AsNi5Sn [P4/mmm]
functional: DFT (r2SCAN)
volume of the conventional unit cell (7 atoms): 89.53 Å³

LiAgCl2 [R-3m]
functional: DFT (PBE)
cell volume V (hexagonal axes, Z = 3): 236.9 Å³

AsCr2O8Y [Cm]
functional: r²SCAN+U
unit cell volume (Z = 2): 323.8 Å³
volume per atom: 13.49 Å³

AgBI4 [P-42c]
functional: r²SCAN+rVV10
cell volume (12 atoms): 438.5 Å³
volume per atom: 36.54 Å³

AuHfZnZr [P4mm]
functional: DFT (r2SCAN)
volume of the unit cell (4 atoms): 75.65 Å³
volume per atom: 18.91 Å³

Ta2Ru [I4/mmm]
functional: MS0
conventional cell volume (6 atoms): 97.12 Å³

AsBaNi2P [I4mm]
functional: DFT (PBEsol)
unit-cell volume (10 atoms): 186.5 Å³

ISr2Zn2 [P6_3/mmc]
functional: r²SCAN+rVV10
conventional cell volume: 306.7 Å³
number of atoms in the cell: 10
volume per atom: 30.67 Å³

In2SrY3 [Pmc2_1]
functional: DFT (r2SCAN)
conventional cell volume (Z = 2): 361.6 Å³

KMoO2 [P-1]
functional: DFT (r2SCAN)
unit-cell volume (8 atoms): 104.2 Å³

B2Ge2O8Sr [Pnma]
functional: DFT (r2SCAN)
volume of the unit cell: 615.7 Å³
number of formula units Z: 4

Ba5Mg2 [Ibam]
functional: DFT (r2SCAN)
cell volume V: 1445 Å³
number of formula units Z: 4
volume per atom: 51.60 Å³

Ra2BiPaO6 [I4/m]
functional: DFT (r2SCAN)
cell volume (Z = 2): 360.4 Å³
volume per atom: 18.02 Å³

SbTi5 [Cmmm]
functional: DFT (PBEsol)
cell volume (Z = 2): 205.6 Å³
volume per atom: 17.14 Å³

2H-CSi [P6_3mc]
functional: Tersoff (force field)
unit cell volume: 41.42 Å³
number of atoms in the cell: 4
volume per atom: 10.36 Å³

AlSnV6 [R-3]
functional: DFT (PBEsol)
unit cell volume (hexagonal axes, Z = 3): 337.6 Å³

CuPt-ordered AsIn2P [R3m]
functional: DFT (r2SCAN)
cell volume (hexagonal axes): 325.0 Å³
number of formula units Z: 3
volume per atom: 27.08 Å³

AsCa2NaO [P4/mmm]
functional: DFT (PBEsol)
volume of the unit cell (Z = 1): 95.70 Å³

Al3Co [P4/mmm]
functional: DFT (LDA)
unit-cell volume: 53.52 Å³
number of atoms in the cell: 4

Cu3In [Pm-3m]
functional: PET-OMAD-S (machine-learned potential)
unit-cell volume (4 atoms): 54.56 Å³
volume per atom: 13.64 Å³

Ir6Fe3Ni5 [Amm2]
functional: DFT (r2SCAN)
remark: doubtful
unit cell volume (Z = 2): 353.1 Å³

CaZrPI [R3m]
functional: DFT (r2SCAN)
cell volume V (hexagonal axes, 12 atoms): 308.0 Å³

Rh7Te [Fm-3m]
functional: DFT (r2SCAN)
conventional cell volume: 462.4 Å³
number of formula units Z: 4
volume per atom: 14.45 Å³

BaO6Rh2Sr [P3m1]
functional: DFT (PBEsol)
unit cell volume: 137.4 Å³
number of atoms in the cell: 10
volume per atom: 13.74 Å³